[the study of a defect in DD-RSH-CAM (with r2SCAN+rVV10's lattice and size correction)] Bi2In3OF13 (space group P-1), hydrogen interstitial: interstitial hydrogen's donor level below the conduction-band bottom, by DD-RSH-CAM = 0.70 eV, defect's acceptor level by DD-RSH-CAM, above the valence-band top = 5.27 eV, defect's deepest level by DD-RSH-CAM, from the nearer band edge = 0.70 eV, formation energy of interstitial H⁺ at the valence-band top, from H2 gas, by DD-RSH-CAM = -4.83 eV